Simulation summary

rhombohedral Sr₈CaP₆ in No. 148
functional: r2SCAN + SOC
remark: The undoped crystal's own electrons and holes change the coefficient by 10 μV/K or more up to 10¹⁸ per cm³ at 900 K, and the second set's often at heavier doping and lower temperature too. Those values hang on the gap, and on giving electrons and holes the same relaxation time. r2SCAN usually makes a gap too narrow. HSE06 gives these bands a gap of 1.23 eV
undoped Seebeck coefficient at 600 K in the density-of-states scattering model: -141 μV/K
undoped Seebeck coefficient at 900 K in the density-of-states scattering model: -150 μV/K

hexagonal ordered Mg₀.₅Zn₀.₅Au in No. 194
functional: r²SCAN
ρλ along the worst axis: 12.7 ×10⁻¹⁶ Ω m²

Pd6Cu5Bi in Cmmm
functional: r²SCAN
colour parameter L*: 82
CIELAB a* (+ red, − green): -1
yellowness (b*): 3
metric chroma C*ab: 3

monoclinic K(H₂SO₄)(HSO₄) in No. 14, (001)-oriented surface, H-terminated, with O (out of KO₂), half a plane of S₂O₂, 2 O, H, O, H, O, O, S, KO (out of KO₂) and H beneath, from the bulk band edges
functional: HSE
surface EA: 0.52 eV

Mn4FeGe in Cmmm, (010) surface
functional: r²SCAN
r2SCAN E_ads(NH₃, molecular): -0.68 eV

tetragonal ZrMn₂Al₅ in No. 139
functional: r²SCAN
formation energy: -0.43 eV atom⁻¹

orthorhombic ZnSnN₂ in No. 33, (010)-oriented surface
functional: r2SCAN+rVV10
surface energy γ: 1.84 J m⁻²

orthorhombic TaNi₂Te₂ in No. 62
functional: r2SCAN+rVV10
unscreened Drude plasma frequency ħω_p: 2.83 eV
minimum unscreened plasma energy over polarizations: 0.55 eV
position of the lowest plasmon resonance: 18.70 eV
percentage of solar radiation absorbed by an opaque slab: 53 %
light transmittance τv of a 10 nm layer: 28 %
hyperbolic spectral bandwidth Δ(ħω): 0.07 eV